## GeSiO4 in I4_1md, no. 109
MACE-MPA-0 (machine-learned potential) results
unit-cell volume: 213.1 Å³
number of formula units Z: 4
volume per atom: 8.881 Å³

## Cd6SSeTe4 in Cm
LDA results
unit-cell volume: 747.3 Å³
number of atoms in the cell: 24

## Cd4TeSe3 in P-43m
r2SCAN+rVV10 results
unit-cell volume: 239.0 Å³
number of formula units Z: 1

## Au4Ni3 in Cm, no. 8
PBEsol results
unit-cell volume: 199.7 Å³
number of formula units Z: 2